Crystal  Symmetry  Functional  Result
YbAu  No. 62  r2SCAN meta-GGA  conventional cell volume 191.7 Å³; number of atoms in the cell 8
Sn2C3Cl4  No. 164  r2SCAN+rVV10  conventional cell volume 413.8 Å³; number of formula units Z 2; volume per atom 22.99 Å³
Cs2MoOCl5  No. 107  r2SCAN meta-GGA  conventional cell volume 543.5 Å³; number of atoms in the cell 18; volume per atom 30.19 Å³
TaWC2  No. 156  PET-OMat-S (machine-learned potential)  conventional cell volume (4 atoms) 54.28 Å³
RbCuMnS2  No. 119  r2SCAN meta-GGA  conventional cell volume 214.4 Å³; number of atoms in the cell 10
Hf2ZrAl  P4/mmm  SCAN+rVV10  conventional cell volume (Z = 1) 79.61 Å³
NaAsF4  No. 65  PET-MAD-S 1.6 (machine-learned potential)  conventional cell volume 168.8 Å³; number of formula units Z 2
Ga2AlAs3  No. 119  PET-MAD-S 1.6+D3(BJ) (machine-learned potential)  conventional cell volume 270.0 Å³; number of atoms in the cell 12; volume per atom 22.50 Å³